At the r2SCAN level, V_Hf⁰ in Hf3P2 [Pnma] (Wyckoff 4c, x = 0.37, y = 0.25, z = 0.07, hafnium-rich) shows a defect formation enthalpy ΔHf of 2.16 eV.
At the PET-OMat-S (machine-learned potential) level, a neutral La-on-In antisite (11-fold site) in LaRuIn5 [P4/mmm] (28-atom cell, from the pure elements) shows a defect formation enthalpy ΔHf of -0.01 eV.
At the r2SCAN level, V_Sb⁰ in B6Sb [R-3m] (at the Sb-rich extreme) shows a defect formation enthalpy ΔHf of 4.38 eV.
At the r2SCAN level, a neutral Ca vacancy in CaCu4P2 [P42/mnm] (Ca-rich) shows a defect formation enthalpy ΔHf of 3.43 eV.
At the r2SCAN level, V_Pd⁰ in vacancy-ordered double perovskite dipotassium hexachloropalladate [Fm-3m] (at the Pd-rich extreme) (remark: ends as Cl on Pd's site beside a vacancy of Cl) shows a defect formation enthalpy ΔHf of 4.55 eV.
According to r2SCAN+rVV10, V_La⁰ in RuLa5Te4 [I4/m] (at the La-rich extreme) has a defect formation enthalpy ΔHf of 2.56 eV.
According to PBEsol, v_V⁰ in GaCoV3Se8 [R3m] (26-site supercell, all Δμ = 0 relative to the elemental phases) has a defect formation enthalpy ΔHf of 2.93 eV.
According to r2SCAN+rVV10, V_Pb⁰ in suredaite (SnPbS3) (at the Pb-rich extreme) has a defect formation enthalpy ΔHf of 3.08 eV.